{"formula": "In7Br9", "sg": "Pa-3", "xc": "r2SCAN+rVV10", "electron occupation of the 5s subshell per indium atom": 1.7, "occupied In 5s band centre relative to the VBM [eV]": -2.70, "electron occupation of the 5p subshell per indium atom": 1.0, "electron occupation of the 4p subshell per bromine atom": 5.3, "occupied Br 4p band centre relative to the VBM [eV]": -2.67}
{"formula": "Li2SiO3", "sg": "Cmc21", "xc": "r2SCAN shifted to the HSE06 gap", "absorption threshold for vertical transitions at α = 1 μm⁻¹ [eV]": 7.82, "calculated blueshift of the absorption onset from the bandgap [eV]": 0.64, "absorption threshold for vertical transitions at α = 10 μm⁻¹ [eV]": 8.52, "direct optical absorption coefficient α at λ = 589 nm [per μm]": 0.00, "theoretical maximum power conversion efficiency of a 0.5 μm thick solar cell from direct absorption [%]": 0.0}
{"formula": "NiCoTe4", "sg": "P2/m", "xc": "r2SCAN+rVV10", "hyperbolic spectral bandwidth Δ(ħω) [eV]": 0.00, "avg. Im ε_inter for λ from 800 to 2500 nm": 31}
{"formula": "Cs3Cu2SnBr9", "sg": "P-3m1", "xc": "r2SCAN+rVV10", "ρ × λ (worst axis) [×10⁻¹⁶ Ω m²]": 88.6, "degree of spin polarization of the current [%]": -12}
{"formula": "Sc3CuO", "sg": "Cmcm", "xc": "r²SCAN", "room-temperature resistivity [μΩ·cm]": 110.0}
{"formula": "BaYAgTe3", "sg": "Cmcm", "case": "electron carriers", "xc": "r2SCAN with spin–orbit coupling", "remark": "The undoped crystal's own electrons and holes change the coefficient by 10 μV/K or more up to 10¹⁸ per cm³ at 900 K, and the second set's often at heavier doping and lower temperature too. Those values hang on the gap, and on giving electrons and holes the same relaxation time. r2SCAN usually makes a gap too narrow. HSE06 gives these bands a gap of 1.09 eV", "peak τ-scaled power factor σS²/τ at room temperature [×10¹⁰ W/(m K² s)]": 4.0, "peak τ-scaled power factor σS²/τ at 600 K [×10¹⁰ W/(m K² s)]": 11, "peak τ-scaled power factor σS²/τ at 900 K [×10¹⁰ W/(m K² s)]": 20}
{"formula": "CeSF", "sg": "P4/nmm", "xc": "r²SCAN", "average net Bader charge per Ce atom [e]": 2.07, "average net Bader charge per S atom [e]": -1.24, "average net Bader charge per F atom [e]": -0.83}
{"formula": "Mg2SnGeAs3P", "sg": "P1", "xc": "mBJ", "CBM effective mass [m0]": 0.16}